Computed values

With r²SCAN, we obtain for orthorhombic Ca2Cu2Sn3 intermetallic (space group Cmcm) an imaginary dielectric function ε_2 (interband only) at 3 eV of 15 and an imaginary dielectric function ε_2 (interband only) at 5 eV of 6.5. With r²SCAN, we obtain for Sr3Pd7In2 (space group R-3m) an imaginary dielectric function ε_2 (interband only) at 0.5 eV of 72, an imaginary dielectric function ε_2 (interband only) at 0.75 eV of 39, an imaginary dielectric function ε_2 (interband only) at 1 eV of 32, an imaginary dielectric function ε_2 (interband only) at 1.25 eV of 19, an imaginary dielectric function ε_2 (interband only) at 1.5 eV of 19 and an imaginary dielectric function ε_2 (interband only) at 2 eV of 18. With r²SCAN, we obtain for tetragonal Sc5ZrZn4 intermetallic (space group P4/mmm) an imaginary dielectric function ε_2 (interband only) at 3 eV of 12 and an imaginary dielectric function ε_2 (interband only) at 5 eV of 6.0. With r²SCAN, we obtain for ScHfZr2P4 (space group P2/m) an imaginary dielectric function ε_2 (interband only) at 0.5 eV of 39, an imaginary dielectric function ε_2 (interband only) at 0.75 eV of 14, an imaginary dielectric function ε_2 (interband only) at 1 eV of 10, an imaginary dielectric function ε_2 (interband only) at 1.25 eV of 7.8, an imaginary dielectric function ε_2 (interband only) at 1.5 eV of 6.9 and an imaginary dielectric function ε_2 (interband only) at 2 eV of 7.8. With r²SCAN, we obtain for orthorhombic RhPdSn intermetallic (space group Pnma) an imaginary dielectric function ε_2 (interband only) at 0.5 eV of 47, an imaginary dielectric function ε_2 (interband only) at 0.75 eV of 37, an imaginary dielectric function ε_2 (interband only) at 1 eV of 37, an imaginary dielectric function ε_2 (interband only) at 1.25 eV of 34, an imaginary dielectric function ε_2 (interband only) at 1.5 eV of 25 and an imaginary dielectric function ε_2 (interband only) at 2 eV of 17. With r²SCAN, we obtain for TiTaPd4 (space group P4/mmm) an imaginary dielectric function ε_2 (interband only) at 3 eV of 25 and an imaginary dielectric function ε_2 (interband only) at 5 eV of 9.9. Calculations on monoclinic titanium nickel palladium phosphide (Ti3Ni2Pd2P4) (space group Pm) with r²SCAN yield an imaginary dielectric function ε_2 (interband only) at 3 eV of 14 and an imaginary dielectric function ε_2 (interband only) at 5 eV of 7.4. With r²SCAN, we obtain for trigonal La2AgIn3 intermetallic (space group P3m1) an imaginary dielectric function ε_2 (interband only) at 0.5 eV of 13, an imaginary dielectric function ε_2 (interband only) at 0.75 eV of 28, an imaginary dielectric function ε_2 (interband only) at 1 eV of 39, an imaginary dielectric function ε_2 (interband only) at 1.25 eV of 30, an imaginary dielectric function ε_2 (interband only) at 1.5 eV of 27 and an imaginary dielectric function ε_2 (interband only) at 2 eV of 26. Calculations on tetragonal YIrBN (space group P4/nmm) with r²SCAN yield an imaginary dielectric function ε_2 (interband only) at 0.5 eV of 8.6, an imaginary dielectric function ε_2 (interband only) at 0.75 eV of 16, an imaginary dielectric function ε_2 (interband only) at 1 eV of 34, an imaginary dielectric function ε_2 (interband only) at 1.25 eV of 21, an imaginary dielectric function ε_2 (interband only) at 1.5 eV of 12 and an imaginary dielectric function ε_2 (interband only) at 2 eV of 8.7. With r²SCAN, we obtain for tetragonal FeNi2Ir intermetallic (space group P4/mmm) an imaginary dielectric function ε_2 (interband only) at 3 eV of 18 and an imaginary dielectric function ε_2 (interband only) at 5 eV of 5.5. Calculations on tetragonal Fe5Co3 intermetallic (space group P4/mmm) with r²SCAN yield an imaginary dielectric function ε_2 (interband only) at 0.5 eV of 22, an imaginary dielectric function ε_2 (interband only) at 0.75 eV of 15, an imaginary dielectric function ε_2 (interband only) at 1 eV of 19, an imaginary dielectric function ε_2 (interband only) at 1.25 eV of 21, an imaginary dielectric function ε_2 (interband only) at 1.5 eV of 20 and an imaginary dielectric function ε_2 (interband only) at 2 eV of 17. Calculations on orthorhombic Pd3Au2Zn intermetallic (space group Cmmm) with r²SCAN yield an imaginary dielectric function ε_2 (interband only) at 3 eV of 9.7 and an imaginary dielectric function ε_2 (interband only) at 5 eV of 4.6. Calculations on tetragonal Ti5Ru4Ga intermetallic (space group P4/mmm) with r²SCAN yield an imaginary dielectric function ε_2 (interband only) at 3 eV of 26 and an imaginary dielectric function ε_2 (interband only) at 5 eV of 13. Calculations on Ca3Ge3Si (space group C2/m) with r²SCAN yield an imaginary dielectric function ε_2 (interband only) at 3 eV of 17 and an imaginary dielectric function ε_2 (interband only) at 5 eV of 7.4. With r²SCAN, we obtain for MgNiZn11 (space group C2/m) an imaginary dielectric function ε_2 (interband only) at 3 eV of 15 and an imaginary dielectric function ε_2 (interband only) at 5 eV of 3.5. With r²SCAN, we obtain for Ca2Ga3Al5 (space group Ibam) an imaginary dielectric function ε_2 (interband only) at 0.5 eV of 30, an imaginary dielectric function ε_2 (interband only) at 0.75 eV of 36, an imaginary dielectric function ε_2 (interband only) at 1 eV of 22, an imaginary dielectric function ε_2 (interband only) at 1.25 eV of 25, an imaginary dielectric function ε_2 (interband only) at 1.5 eV of 27 and an imaginary dielectric function ε_2 (interband only) at 2 eV of 32. With r²SCAN, we obtain for tau-Ni20AlB14 an imaginary dielectric function ε_2 (interband only) at 3 eV of 9.5 and an imaginary dielectric function ε_2 (interband only) at 5 eV of 7.5. Calculations on orthorhombic FeCo3 intermetallic (space group Imma) with r²SCAN yield an imaginary dielectric function ε_2 (interband only) at 3 eV of 19 and an imaginary dielectric function ε_2 (interband only) at 5 eV of 4.5. With r²SCAN, we obtain for hexagonal scandium rhodium indium silicide (Sc3RhIn3Si2) (space group P-62m) an imaginary dielectric function ε_2 (interband only) at 3 eV of 19 and an imaginary dielectric function ε_2 (interband only) at 5 eV of 9.4. Calculations on tetragonal TbCu4Al8 intermetallic (space group I4/mmm) with r²SCAN yield an imaginary dielectric function ε_2 (interband only) at 3 eV of 22 and an imaginary dielectric function ε_2 (interband only) at 5 eV of 6.5. Calculations on Ba2AgGeSi2 (space group Fmmm) with r²SCAN yield an imaginary dielectric function ε_2 (interband only) at 0.5 eV of 7.2, an imaginary dielectric function ε_2 (interband only) at 0.75 eV of 11, an imaginary dielectric function ε_2 (interband only) at 1 eV of 22, an imaginary dielectric function ε_2 (interband only) at 1.25 eV of 12, an imaginary dielectric function ε_2 (interband only) at 1.5 eV of 11 and an imaginary dielectric function ε_2 (interband only) at 2 eV of 14. With r²SCAN, we obtain for tetragonal hafnium titanium aluminum nitride (Hf2TiAlN) (space group P4/mmm) an imaginary dielectric function ε_2 (interband only) at 3 eV of 20 and an imaginary dielectric function ε_2 (interband only) at 5 eV of 7.6. Calculations on Pd6Pt2Bi (space group C2/m) with r²SCAN yield an imaginary dielectric function ε_2 (interband only) at 0.5 eV of 127, an imaginary dielectric function ε_2 (interband only) at 0.75 eV of 74, an imaginary dielectric function ε_2 (interband only) at 1 eV of 52, an imaginary dielectric function ε_2 (interband only) at 1.25 eV of 40, an imaginary dielectric function ε_2 (interband only) at 1.5 eV of 32 and an imaginary dielectric function ε_2 (interband only) at 2 eV of 21. Calculations on LaRu2P2 (space group I4/mmm) with r²SCAN yield an imaginary dielectric function ε_2 (interband only) at 0.5 eV of 16, an imaginary dielectric function ε_2 (interband only) at 0.75 eV of 15, an imaginary dielectric function ε_2 (interband only) at 1 eV of 16, an imaginary dielectric function ε_2 (interband only) at 1.25 eV of 11, an imaginary dielectric function ε_2 (interband only) at 1.5 eV of 13 and an imaginary dielectric function ε_2 (interband only) at 2 eV of 14.